r²SCAN+rVV10 predicts that Rb7NbBi2Sb2 (Imma, orthorhombic) has a formation energy of -0.4 eV per atom.
As measured, SrO (Fm-3m) has a static permittivity of 13. r2SCAN meta-GGA gives B1 strontium monoxide a mean static permittivity of 16.2, a mean polar phonon of 59 meV and a mean phonon of 28 meV.
r2SCAN meta-GGA predicts that MgHf3 (Pm-3m, cubic) has a density of 10.74 g/cm³, a cohesive energy of 5.09 eV/atom and a states at Fermi level of 0.63 per eV per atom.
In the lab, CuF2 (P21/c) shows a formation enthalpy of -1.834 eV/atom (298 K). BEEF-vdW, with its ensemble's spread predicts that monoclinic copper difluoride has a formation energy of -1.6 eV per atom.
r2SCAN meta-GGA predicts that TiVMoAl (F-43m) has a states at the Fermi level per eV per atom of its element (Ti 3d) of 0.70, a states at the Fermi level per eV per atom of its element (V 3d) of 0.37, a states at the Fermi level per eV per atom of its element (Mo 4d) of 0.22 and a states at the Fermi level per eV per atom of its element (Al 3p) of 0.063.
r2SCAN meta-GGA gives MnTaWO6 (P42nm, tetragonal) a Neel temperature of 159 K, a mean field temperature of 256 K, a Curie Weiss temperature of -43 K, a magnon bandwidth of 153 meV, a fastest magnon speed of 8.5 km/s and a slowest magnon speed of 6.1 km/s.
HSE06 + SOC gives the SiGe (87.5% Ge)/SiGe (71.875% Ge) heterojunction, strained to Si (001) an electron barrier from the first layer into the second of -0.0706 eV, a hole barrier from the first layer into the second of 0.167 eV, a computed first layer's gap of 0.534 eV and a computed second layer's gap of 0.630 eV.
r2SCAN meta-GGA gives WSi2N4 (R3m) an electronic permittivity by r2SCAN of 6.49.